When orthorhombic NaMnPdO₄ [Imma] is calculated with r2SCAN+U, the formation energy relative to the convex hull is 73 meV atom⁻¹ and the theoretical density is 4.96 g/cm³.
We ran CHGNet 0.3.0 (machine-learned potential) on the hexagonal Cd₃S₂Se(10-10) surface [P6₃mc] (10.9 Å thick film) and found that its surface energy γ is 0.18 J/m².
When amorphous Mn₀.₄₁Co₀.₄B₀.₁₉ alloy is calculated with DFT (r2SCAN) (remark: a learned potential made the glass), the harmonic cV at 500 K is 0.490 J/g·K and the harmonic cV at 600 K is 0.498 J/g·K.
When Ag3F5 [C2/m] is calculated with DFT (r2SCAN), the ratio of bulk modulus to shear modulus is 5.22, the longitudinal sound velocity is 3.73 km s⁻¹, the vt is 1.46 km s⁻¹, the average acoustic velocity is 1.65 km s⁻¹, the θ_Debye is 200 K and the minimum lattice thermal conductivity is 0.61 W/(m K).
We ran hybrid DFT (HSE06) on monoclinic RbIn₂PaBr₈ [P2/m] and found that its theoretical Eg is 1.62 eV.
When frankdicksonite (BaF₂) is calculated with AFQMC on cohesion (with the RPA's size correction), the AFQMC cohesive energy is 5.36 eV per atom and the proportion of the cohesion energy arising from correlation effects is 25 %. When it is measured, the cohesive energy is 5.31 eV per atom (heats of formation).
When SbCl3 [Ama2] is calculated with rev-vdW-DF2 (remark: doubtful), the volume is 32.9 Å³/atom.
When monoclinic EuCO₂Cl [C2/m] is calculated with hybrid DFT (HSE06), the theoretical smallest valence-to-conduction band separation at the same k-point is 1.10 eV.
When durangite (NaAl(AsO₄)F) (at 300 kelvin) is calculated with DFT (r2SCAN), the cutoff frequency for 50% of the phonon heat transport in 100 nm grains is 104 cm⁻¹ and the cutoff frequency for 90% of the phonon heat transport in 100 nm grains is 380 cm⁻¹.
When trigonal TiPt₄S₄Se₆ [P3m1] (under +6.75% shear between [1-100] and [0001]) is calculated with r2SCAN+D3(BJ), the density of states within about 0.4 eV of the Fermi energy is 0.189 states/eV per atom, the energy relative to the unstrained structure is 2.625 meV atom⁻¹ and the τ_shear is -0.126 GPa.
We ran vdW-DF-cx on cubic AgTe₃ [Im-3m] and found that its ΔHf is 0.00 eV per atom.
We ran hybrid DFT (HSE06) on KBaInF6 [P-31c] and found that its theoretical Eg is 7.49 eV.
We ran DFT (r2SCAN) on Gd2TeO6 [P212121] and found that its electron DOS effective mass is 0.64 m_e, its effective conduction band density of states (300 K) is 1.3e+19 cm^-3, its spacing of the two lowest conduction bands in the spin channel of the CBM is 0.42 eV, its hole eff. mass is 17 m_e, its effective hole mass for density of states calculations is 16 m_e and its VB effective density of states at 300 K is 1.7e+21 cm^-3.
We ran r2SCAN+rVV10 on monoclinic K₃NaZr₂Te₆ [C2/m] and found that its C44 is 21.0 GPa, its C55 is 20.6 GPa, its C66 is 18.6 GPa, its C15 is -7.3 GPa, its C25 is 8.0 GPa and its C35 is 1.0 GPa.
We ran r2SCAN+rVV10 on the LuS(100) [Fm-3m]/TmOI(001) [P4/nmm] interface (remark: this method failed a lab check: work of separation) and found that its ideal work of separation is 0.59 J/m².
When the tetragonal ordered Cd₀.₅Hg₀.₅Te(110) surface [I-42d] (13.8 Å thick film) is calculated with hybrid DFT (HSE06), the surface energy γ is 0.18 J/m².